SnPb₄Se₂Te₃ (Imm2)
functional: hybrid DFT (HSE06)
volume of the conventional unit cell: 640.8 Å³
number of atoms in the cell: 20

Ag2HfSO6 (Fm-3m)
functional: hybrid DFT (HSE06)
volume of the conventional unit cell: 414.5 Å³
number of formula units Z: 4

L11 CuPt (R-3m)
functional: DFT (r2SCAN)
volume of the conventional unit cell (hexagonal axes): 81.86 Å³
number of atoms in the cell: 6

Sn₂InCuSiN₄ (P2₁/c)
functional: r2SCAN+rVV10
volume of the conventional unit cell: 1001 Å³
number of formula units Z: 8

zinc aluminate spinel
functional: DFT-PBEsol
volume of the conventional unit cell (Z = 8): 533.9 Å³

Ti15PtSi16 (Cm)
functional: DFT (r2SCAN)
volume of the conventional unit cell (Z = 2): 943.4 Å³

CdZn₃Mg₄Se₈ (C2)
functional: hybrid DFT (HSE06)
volume of the conventional unit cell: 812.3 Å³
number of formula units Z: 2

W₂SSe₃ (P-6m2)
functional: rev-vdW-DF2
volume of the conventional unit cell: 242.1 Å³
number of formula units Z: 2

Zr₃O (R-3c)
functional: DFT-PBEsol
volume of the conventional unit cell (hexagonal axes): 418.4 Å³
number of atoms in the cell: 24

YBa (Cmmm)
functional: hybrid DFT (HSE06)
volume of the conventional unit cell (Z = 2): 176.1 Å³

Ru₄LaSb₁₂ (Im-3)
functional: PET-OMAD-S (machine-learned potential)
volume of the conventional unit cell (34 atoms): 794.4 Å³

GdTlVO4 (Pnma)
functional: PBE+U
volume of the conventional unit cell: 427.8 Å³
number of formula units Z: 4